Calculations on cubic Rb2KYF6 with r²SCAN yield a calculated VBM–CBM gap of 7.02 eV.
Calculations on La2Y2Ag in I4/mmm with r²SCAN yield a number of electrons per f.u. not assigned to any atom of 0.10.